Calculated properties

Calculations on Ir2Si2TaV [Pm] with r2SCAN meta-GGA yield an energy above hull of 67 meV/atom, a cohesive energy of 6.81 eV/atom, a density of 11.33 g/cm³ and a formation energy with spin-orbit coupling of -0.775 eV/atom.
Calculations on Cl6Rb3Ti [P-1] with r²SCAN+U+rVV10 yield an energy above hull of 12 meV/atom and a density of 2.79 g/cm³.